Crystal & Space group & Method & Total spin moment [μB/formula unit] \\
\hline
NaLuI4 & P2/c & HSE06 hybrid DFT & 0.00 \\